First-principles data

RhZnAl3 (P21/c, No. 14) was studied in r²SCAN, where its energy above hull equals 63 meV/atom, its cohesive energy equals 4.03 eV/atom, its states at Fermi level equals 0.02 per eV per atom, its unenhanced Sommerfeld coefficient equals 0.25 mJ/(mol K²) and its density equals 5.54 g/cm³.
Within r2SCAN+rVV10, Bi3As (R3m, No. 160) is found to have an energy above hull of 38 meV/atom, a cohesive energy of 2.66 eV/atom, a states at Fermi level of 0.09 per eV per atom, an unenhanced Sommerfeld coefficient of 0.88 mJ/(mol K²), a density of 9.21 g/cm³ and a formation energy with spin-orbit coupling of 0.038 eV/atom.
Rh2SiAs (Pmn21) was studied in r²SCAN, where its energy above hull equals 40 meV/atom, its cohesive energy equals 5.31 eV/atom, its states at Fermi level equals 0.15 per eV per atom, its unenhanced Sommerfeld coefficient equals 1.44 mJ/(mol K²) and its density equals 8.72 g/cm³.
Within r²SCAN, LuPt2B (P6222, No. 180) is found to have an energy above hull of 0.0 meV/atom, a cohesive energy of 6.55 eV/atom, a states at Fermi level of 0.19 per eV per atom, an unenhanced Sommerfeld coefficient of 1.76 mJ/(mol K²), a density of 15.17 g/cm³ and a formation energy with spin-orbit coupling of -1.054 eV/atom.
Within r²SCAN, ZrGaAl2 (I4/mmm, No. 139) is found to have an energy above hull of 17 meV/atom, a cohesive energy of 4.45 eV/atom, a states at Fermi level of 0.29 per eV per atom, an unenhanced Sommerfeld coefficient of 2.68 mJ/(mol K²) and a density of 5.11 g/cm³.
LuOs2Si2 (I4/mmm, No. 139) was studied in r²SCAN, where its energy above hull equals 0.0 meV/atom, its cohesive energy equals 6.72 eV/atom, its states at Fermi level equals 0.53 per eV per atom, its unenhanced Sommerfeld coefficient equals 6.30 mJ/(mol K²), its density equals 12.48 g/cm³ and its formation energy with spin-orbit coupling equals -0.724 eV/atom.
Within r²SCAN, TiCoNiZn (F-43m, No. 216) is found to have an energy above hull of 0.0 meV/atom, a cohesive energy of 4.26 eV/atom, a states at Fermi level of 0.40 per eV per atom, an unenhanced Sommerfeld coefficient of 3.76 mJ/(mol K²) and a density of 7.79 g/cm³.
Within r²SCAN, La12Ni5Bi (Immm, No. 71) is found to have an energy above hull of 16 meV/atom, a cohesive energy of 4.36 eV/atom, a states at Fermi level of 0.91 per eV per atom, an unenhanced Sommerfeld coefficient of 38.5 mJ/(mol K²), a density of 6.82 g/cm³ and a formation energy with spin-orbit coupling of -0.318 eV/atom.
Within r²SCAN, Sr6RhPt2 (P-31m, No. 162) is found to have an energy above hull of 47 meV/atom, a cohesive energy of 3.57 eV/atom, a states at Fermi level of 0.45 per eV per atom, an unenhanced Sommerfeld coefficient of 9.63 mJ/(mol K²), a density of 5.13 g/cm³ and a formation energy with spin-orbit coupling of -0.466 eV/atom.
Within r2SCAN+rVV10, HoInTe2 (R-3m) (remark: 4f levels left out) is found to have an energy above hull of 21 meV/atom, a states at Fermi level of 0.018 per eV per atom, an unenhanced Sommerfeld coefficient of 0.16 mJ/(mol K²), a density of 6.76 g/cm³ and a formation energy with spin-orbit coupling of -1.112 eV/atom.
Zr2NiSi2 (C2/m, No. 12) was studied in r²SCAN, where its energy above hull equals 0.0 meV/atom, its cohesive energy equals 6.04 eV/atom, its states at Fermi level equals 0.63 per eV per atom, its unenhanced Sommerfeld coefficient equals 7.40 mJ/(mol K²) and its density equals 6.17 g/cm³.
Within r2SCAN+rVV10, Y4GaGeTe2 (P2/m, No. 10) is found to have an energy above hull of 84 meV/atom, a cohesive energy of 4.94 eV/atom, a states at Fermi level of 0.51 per eV per atom, an unenhanced Sommerfeld coefficient of 9.68 mJ/(mol K²), a density of 5.71 g/cm³ and a formation energy with spin-orbit coupling of -1.251 eV/atom.